Q: What does DFT-r2SCAN give for the yttrium zirconium oxide Y2ZrO5 [Pnma, orthorhombic]?
A: The compression modulus is 126 GPa.

Task: estimate the DFT-r2SCAN result for cadmium aluminum sulfide (CdAl2S4) [P-42m, tetragonal].
Answer: wavenumber of the lowest-lying optical phonon at the Brillouin zone centre (negative if imaginary) 84.66 cm^-1

Task: estimate the DFT-r2SCAN result for the nickel aluminum arsenide NiAlAs [F-43m, cubic].
Answer: formation energy from the elements -0.45 eV/atom

Task: estimate the DFT-r2SCAN result for the strontium nickel germanide SrNi2Ge [R-3m, rhombohedral].
Answer: compression modulus 81 GPa

Q: What does r²SCAN + spin-orbit coupling give for C2H14F4O5SZr [P-1, triclinic]?
A: The spin splitting of the valence band is 0.00 meV, the valence-band spin-splitting constant is 0.00 eV Å, the SOC-induced conduction-band spin splitting is 0.00 meV and the conduction-band spin-splitting coefficient α is 0.00 eV Å.

Q: What does DFT-r2SCAN give for the Ti-Mn-Cu compound Ti4Mn3Cu [Pmmm, orthorhombic]?
A: The ε_2 at 0.5 eV excluding the intraband (Drude) term is 69, the ε_2 at 0.75 eV excluding the intraband (Drude) term is 52, the ε_2 at 1 eV excluding the intraband (Drude) term is 30, the ε_2 at 1.25 eV excluding the intraband (Drude) term is 21, the ε_2 at 1.5 eV excluding the intraband (Drude) term is 16 and the ε_2 at 2 eV excluding the intraband (Drude) term is 14.

Q: What does r²SCAN+D3 give for amorphous Sb24Se57Te19 (remark: a learned potential made the glass)?
A: The calculated band gap excluding tail states is 1.03 eV.

Q: What does rVV10 give for Ga2Se2S [Cm, monoclinic]?
A: The wavenumber of the lowest-lying optical phonon at the Brillouin zone centre (negative if imaginary) is 19.93 cm^-1.

Q: What does DFT-r2SCAN give for the Ta-Nb-Ni compound Ta2Nb5Ni6 [R-3m, rhombohedral]?
A: The absorption cross section per unit volume of a small sphere in water from 400 to 700 nm is 11 μm²/μm³ and the absorption cross section per unit volume of a small sphere in water from 700 to 1350 nm is 3.6 μm²/μm³.

Q: What does r²SCAN+rVV10 give for InIBr4 [C2/c]?
A: The 5s orbital population per In atom (occupied states) is 0.9, the occupied In 5s band center relative to the valence band maximum is -6.19 eV, the 5p orbital population per In atom (occupied states) is 1.5, the 5p orbital population per I atom (occupied states) is 4.8, the occupied I 5p band center relative to the valence band maximum is -1.24 eV and the 4p orbital population per Br atom (occupied states) is 5.3.

Q: What does DFT-r2SCAN give for calcium pyroniobate (Ca2Nb2O7) [C2/m, monoclinic]?
A: The average Ca Bader charge is 1.63 e, the average Nb Bader charge is 2.77 e and the average O Bader charge is -1.26 e.

Q: What does r²SCAN with hybrid band edges give for amorphous AlLaO3 on 4H-SiC (remark: a learned potential made the glass)?
A: The ΔE_v (barrier for holes) is 2.217 eV.

Task: estimate the Boltzmann equation in PET-MAD, on a structure that the potential relaxed and DFT didn't result for the calcium tantalum niobium oxide CaTaNbO4 [Pmm2, orthorhombic] (temperature: 300).
Answer: average lattice thermal conductivity at 300 K from the Boltzmann transport equation with a machine-learned potential 18.53 W/(m·K), largest eigenvalue of the κ_l tensor at 300 K (MLIP + BTE) 29.72 W/(m·K), lattice thermal conductivity along the least conductive direction at 300 K (BTE, machine-learned potential) 5.23 W/(m·K), ratio of largest to smallest principal lattice thermal conductivity at 300 K from the phonon Boltzmann equation with a machine-learnt potential 5.68, mean lattice contribution to the thermal conductivity at 300 K with all elements monoisotopic (Boltzmann equation, machine-learnt potential) 18.72 W/(m·K) and mean relative phonon linewidth at 300 K (BTE, machine-learning potential) 0.70 %

Q: What does r²SCAN+rVV10 give for the barium aluminum tin sulfide BaAl2SnS6 [C2/c, monoclinic]?
A: The average vibrational frequency of the barium atoms is 94 cm^-1, the average vibrational frequency of the aluminum atoms is 328 cm^-1, the average vibrational frequency of the tin atoms is 120 cm^-1 and the average vibrational frequency of the sulfur atoms is 240 cm^-1.

Q: What does HSE06 + spin-orbit coupling give for CaMgGe [Pnma]?
A: The intrinsic S_cc(900 K) is -103 uV/K.

Q: What does DFT-r2SCAN give for the Sr-Pt-In compound SrPt4In [F-43m, cubic]?
A: The dip position in the reflection spectrum is 500 nm and the reflectance at the dip is 55 %.

Task: estimate the DFT-r2SCAN result for the lithium cobalt germanide LiCoGe [P4/nmm, tetragonal].
Answer: dip position in the reflection spectrum 460 nm and reflectance at the dip 42 %

Task: estimate the r²SCAN+D3(BJ) result for HfSnS4 [C2/m].
Answer: formation energy from the elements -1.18 eV/atom

Q: What does DFT-HSE06 give for In2O3 [P63/mmc]?
A: The calculated min. direct gap is 2.63 eV and the calculated energy gap including spin-orbit interaction is 2.17 eV.
Experimentally, In2O3 (Ia-3) has an optical gap of 3.75 eV (direct, undoped). Experimentally, In2O3 (cubic, Ia-3) has a band gap of 2.8 eV (direct).

Q: What does DFT-r2SCAN give for the W-Pd compound WPd4 [R-3m, rhombohedral]?
A: The modulus of rigidity is 30.3 GPa, the Young's modulus E is 86.7 GPa, the Poisson coefficient is 0.43, the mass per unit volume is 13.5 g/cc, the bulk modulus (K) is 209 GPa and the A_U is 40.

Q: What does rMS-RPBEl give for ordered Hf1.5Zr0.5O [C2/m, monoclinic]?
A: The N(E) within ~0.4 eV of E_F is 0.386 states/eV per atom.

Task: estimate the r²SCAN+U result for the lead vanadium oxide PbV6O11 [C2/m, monoclinic].
Answer: net spin moment with SOC 9.99 μB per formula unit

Q: What does DFT-r2SCAN give for Ca4Ni3C4N [C2/m, monoclinic]?
A: The net magnetization is 0.00 Bohr magnetons per atom.

Q: What does DFT-HSE06 give for Bi substituting for Te (site 1 of 2) in CsRbAg2ZrTe4 [P2, monoclinic] (1 out of 16)?
A: The calculated largest eigenvalue gap in the neighborhood of the Fermi level is 0.878 eV, the calculated E_LUMO − E_HOMO is 0.842 eV, the net magnetic moment of the simulation cell (spin only) is 1 μB and the largest on-site spin moment is 0.328 μB.

Q: What does DFT-r2SCAN give for Pd6AgGe [P4/mmm]?
A: The 4d orbital population per Pd atom (occupied states) is 9.3, the centroid of the occupied Pd 4d PDOS (E_F = 0) is -2.58 eV, the 4d orbital population per Ag atom (occupied states) is 9.8, the centroid of the occupied Ag 4d PDOS (E_F = 0) is -4.33 eV, the 4s orbital population per Ge atom (occupied states) is 1.5 and the centroid of the occupied Ge 4s PDOS (E_F = 0) is -9.01 eV.

Task: estimate the DFT-r2SCAN result for KAlTiO4 [P31c].
Answer: formation energy from the elements -3.05 eV/atom

Task: estimate the r²SCAN+SOC result for a (10-10)-oriented surface of Ca-Zn-Al-Sn compound Ca3ZnAl3Sn2 [P-62m, hexagonal] (12.6-Å-thick slab) (remark: doubtful: it includes the strain energy of another functional's geometry).
Answer: γ_surf 0.80 J m-2

Q: What does r²SCAN+rVV10 give for Fm-3m CaF2(111) on P63/mmc InGaO3(0001)?
A: The W_sep is 0.798 J m-2, the shortest distance across the interface is 1.86 Å and the interface dipole barrier is -1.14 eV.

Task: estimate the DFT-PBEsol result for the Fe-Pt-Al compound Fe2Pt3Al [Cmmm, orthorhombic] (spin-unpolarized).
Answer: lattice parameter a 3.771 Å, unit-cell parameter b 11.36 Å, unit cell dimension c 7.341 Å, mass per unit volume 15.30 g/cc and ⟨d_NN⟩ 2.593 Å

Task: estimate the r²SCAN+rVV10 result for glassy Si0.84B0.16O0.608N0.875 (remark: a learned potential made the glass).
Answer: harmonic phonon specific heat at 500 K 0.993 J/g·K and harmonic phonon specific heat at 600 K 1.07 J/g·K

Task: estimate the DFT-r2SCAN result for the titanium platinum antimonide Ti2Pt9Sb [P4/mmm, tetragonal].
Answer: lightness in the CIE L*a*b* color space 82, colour parameter a* -2, CIE b* -3 and metric chroma C*_ab 3

Task: estimate the DFT-PBEsol result for Ba2VS2Se2 [I4/mmm, tetragonal] (at the lattice parameters of Ba2TaS2Se2).
Answer: N(E) within ~0.2 eV of E_F 0.540 states/eV per atom, electron spin polarization in an energy window around E_F 89.36 % and largest on-site spin moment 0.957 μB